Simulation summary

According to r2SCAN meta-GGA, Sr₃Pd₂Au₃ [Cmcm] has an unscreened Drude plasma frequency ħω_p of 3.07 eV, a minimum unscreened plasma energy over polarizations of 2.66 eV, a lowest plasmon energy ħω_pl of 8.44 eV, a localized surface plasmon resonance quality factor −ε1/ε2 at 633 nm of 0.21, a solar absorptance of an opaque sample of 49 % and a daylight transmission at 10 nm thickness of 42 %.

At the r2SCAN meta-GGA level, Sr₂RhIrSn₄ [Amm2] shows an unscreened Drude plasma frequency ħω_p of 4.11 eV, a minimum unscreened plasma energy over polarizations of 3.37 eV, a lowest plasmon energy ħω_pl of 13.05 eV, a solar absorptance of an opaque sample of 47 %, a daylight transmission at 10 nm thickness of 38 % and a hyperbolic window width of 0.00 eV.